Calculated properties

We ran r2SCAN+rVV10 with HSE06 band edges on the Ba2ZnN2(101)/GaAs(111)B heterojunction, lattice match 3 and found that its Ev(film) - Ev(substrate) is -1.32 eV and its Ec(film) - Ec(substrate) is -1.44 eV. We ran r2SCAN+rVV10 with HSE06 band edges on F-43m GaSb(110) on Fd-3m C(110) and found that its Ev(film) - Ev(substrate) is 0.345 eV and its Ec(film) - Ec(substrate) is -4.35 eV. We ran r2SCAN+rVV10 with HSE06 band edges on the BaNiF6(11-20)/monoclinic ZrO2(11-1) heterojunction and found that its Ev(film) - Ev(substrate) is -2.68 eV and its Ec(film) - Ec(substrate) is -3.90 eV. We ran r2SCAN+rVV10 with HSE06 band edges on the cubic CdS(110)/Sr2Ta2O7(010) heterojunction and found that its Ev(film) - Ev(substrate) is 2.07 eV and its Ec(film) - Ec(substrate) is -0.174 eV. When the La2SiO5(10-1)/TeO2(100) heterojunction is calculated with r2SCAN+rVV10 with HSE06 band edges, the Ev(film) - Ev(substrate) is -0.34 eV and the Ec(film) - Ec(substrate) is 1.78 eV. We ran r2SCAN+rVV10 with HSE06 band edges on R-3m Sr3V2O8(0001) on Fd-3m Si(110), fit 3 and found that its Ev(film) - Ev(substrate) is -0.778 eV and its Ec(film) - Ec(substrate) is 3.34 eV. When the ZnGeAs2(100)/AlAs(100) heterojunction, lattice match 2 is calculated with HSE06 (remark: not checked against measurements), the Ev(film) - Ev(substrate) is 0.62 eV and the Ec(film) - Ec(substrate) is -0.32 eV. We ran HSE06 on the Ge(110)/CuGaSe2(110) heterojunction and found that its Ev(film) - Ev(substrate) is 0.88 eV. Measurements on the interface of Ge with CuGaSe2 find a valence band offset of 0.62 eV (Ge's edge is the higher, amorphous Ge on fractured CuGaSe2, photoemission).